{"compound": "hafnium platinum silicide HfPt2Si2", "space_group": "I4/mmm", "method": "PET-MAD-S 1.6 (machine-learned potential)", "unit cell volume (10 atoms) [Å³]": 158.9}
{"compound": "Si3Ge5", "space_group": "P-43m", "method": "DFT (PBE)", "volume of the conventional unit cell [Å³]": 180.7, "number of formula units Z": 1}
{"compound": "barium tin titanium oxide Ba2SnTi3O9", "space_group": "P4/mmm", "method": "MACE-MPA-0+D3(BJ) (machine-learned potential)", "unit cell volume (15 atoms) [Å³]": 189.5, "volume per atom [Å³]": 12.64}
{"compound": "ZrTiPd intermetallic", "space_group": "P4/nmm", "method": "MACE-MPA-0 (machine-learned potential)", "unit cell volume [Å³]": 108.9, "number of atoms in the cell": 6}
{"compound": "palladium gold germanide Pd8Au2Ge", "space_group": "P4/mmm", "method": "DFT (r2SCAN)", "volume of the unit cell [Å³]": 173.7, "number of atoms in the cell": 11}
{"compound": "cerium copper sulfide CeCuS2", "space_group": "P2_1/c", "method": "DFT (r2SCAN)", "unit cell volume (16 atoms) [Å³]": 323.2}
{"compound": "Mn3PdGa8 intermetallic", "space_group": "P4/mmm", "method": "DFT (r2SCAN)", "unit-cell volume (12 atoms) [Å³]": 201.7, "volume per atom [Å³]": 16.81}
{"compound": "BaHgCdSb2", "space_group": "Pnma", "method": "HSE06+D3", "cell volume V (Z = 4) [Å³]": 591.8}